First-principles data

| crystal | space group | theory | remark | result |
|---|---|---|---|---|
| Lu₄NO₃ | Pm3̄m | SevenNet-l3i5 (machine-learned potential) | - | unit-cell volume 102.1 Å³; number of formula units Z 1 |
| Cd₂MnSe₃ | P6₃mc | SOGGA | not the ground state | cell volume V (12 atoms) 320.6 Å³; volume per atom 26.71 Å³ |
| ordered Ga₀.₂In₀.₈N | Imm2 | DFT-HSE06 | - | conventional cell volume 291.5 Å³; number of atoms in the cell 20; volume per atom 14.58 Å³ |
| La₃AuCu₂ | P4/mmm | vdW-DF2 | - | unit cell volume 167.2 Å³; number of atoms in the cell 6; volume per atom 27.86 Å³ |
| BeZnS₂ | P4̄m2 | PET-MAD-S 1.6 (machine-learned potential) | - | cell volume V (4 atoms) 67.68 Å³ |
| Sc₃YN₂ | P6₃/mmc | PET-OMat-S (machine-learned potential) | - | cell volume 203.3 Å³; number of atoms in the cell 12 |
| Sr₂CuAg | P4/mmm | DFT (LDA) | - | volume of the unit cell 101.5 Å³; number of atoms in the cell 4 |
| Li₆BiSb | P4/mmm | DFT (LDA) | - | unit cell volume 135.9 Å³; number of formula units Z 1 |